Calculated properties

* TiWNi14 (P4/mmm): DFT (r2SCAN) magnetic moment per atom 0.30 Bohr magnetons per atom
* BaCuSeF (P4/nmm), electrons: r²SCAN + SOC 300 K Seebeck coefficient when doped to 1e+18 carriers per cubic centimeter -408 μV/K, 300 K Seebeck coefficient when doped to 1e+19 carriers per cubic centimeter -216 μV/K, 300 K Seebeck coefficient when doped to 1e+20 carriers per cubic centimeter -70 μV/K
* K3MoF6 (Fm-3m): r²SCAN+U T_CW -0.91 K
* CsScSe4 (P4/nbm): r²SCAN+rVV10 shifted to the HSE06 gap RI at 589 nm (polarization ⊥ c) 3.50, refractive index at 589 nm for light polarized along c 2.50
* HgGeBr2 (R3m): r²SCAN+rVV10 in-plane (ab) hole effective mass 0.68 mₑ, c-axis hole effective mass 1.2 mₑ
* TiIrRuCu (Pmmm): DFT (r2SCAN) total EPC strength λ 0.438, average distance an electron travels between collisions at 300 K 4.397 nm
* La3Cu2Sn2 (Immm), (011) surface, ending in half a plane of La over Sn: DFT (r2SCAN) work function φ 3.30 eV
* Au3TaTe4 (P-43m): r²SCAN and r²SCAN+rVV10 (remark: signs depend on the cell's orientation) r41 (electronic contribution) -0.89 pm/V
* Cu3GeO4 (Pmn21): r²SCAN+U N_3d(E_F) of Cu in states/(eV·Cu atom) 0.15, N_4s(E_F) of Ge in states/(eV·Ge atom) 0.002, N_4p(E_F) of Ge in states/(eV·Ge atom) 0.004, N_2p(E_F) of O in states/(eV·O atom) 0.042
* CdSnSbAs (I212121): r²SCAN+rVV10 average self-force constant of Cd 82 N/m, average self-force constant of Sn 146 N/m, average self-force constant of Sb 133 N/m, average self-force constant of As 130 N/m
* Y4PdZn3 (P4/mmm): DFT (r2SCAN) V_zz(Pd) -1.71 ×10²¹ V/m², electric field gradient asymmetry η at the palladium nucleus 0.00, magnitude of the Pd quadrupole coupling constant 27.3 MHz, Pd NQR frequency ν_NQR (highest line) 8.20 MHz
* Na3Ni2FeO6 (C2/m): r²SCAN + SOC magneto-crystalline anisotropy energy density K_MCA 0.013 MJ/m³, E_MAE 0.0034 meV per magnetic atom
* C12H26O2 (P21/c): r²SCAN+rVV10 formation enthalpy -0.27 eV/atom
* orthorhombic perovskite KCaF3, conduction-band electrons: HSE06 + SOC 900 K Seebeck coefficient when doped to 1e+18 carriers per cubic centimeter -562 μV/K, 900 K Seebeck coefficient when doped to 1e+19 carriers per cubic centimeter -365 μV/K, 900 K Seebeck coefficient when doped to 1e+20 carriers per cubic centimeter -178 μV/K
* Li8CeO6 (R-3): r²SCAN + SOC hole-band spin splitting 0.00 meV, valence-band linear Rashba/Dresselhaus spin-splitting coefficient 0.00 eV Å, CB spin splitting 0.00 meV, spin-splitting parameter α of the conduction band 0.00 eV Å
* TiNi3Zn2 (P4/mmm): DFT (r2SCAN) free-carrier plasma energy without interband screening 4.57 eV, lowest of the three principal unscreened plasma energies 4.34 eV, first (lowest) plasmon energy 13.20 eV, −Re(ε)/Im(ε) at a wavelength of 633 nm 0.32, solar energy absorption of an opaque layer 39 %, luminous transmittance of a 10 nm thick film 28 %